Q: What does r2SCAN give for Sc2CuH in I-4m2?
A: The magnetic moment is 0.11 μB/atom.

Task: estimate the r2SCAN+rVV10 result for HgBaSiTe4 in No. 82.
Answer: magnetic moment 0.00 μB/atom

Q: What does PBEsol give for AlY2Si3 in No. 191?
A: The magnetic moment is 0.00 μB/atom.

Q: What does HSE06 give for InTlRb2H4 in No. 38?
A: The magnetic moment is 0.00 μB/atom.